First-principles data

- AgO7P2Sc in No. 5: r2SCAN meta-GGA electron effective mass 1.30 mₑ
- Dy3Rb3S8Te in No. 166: r2SCAN+rVV10 electron effective mass 0.52 mₑ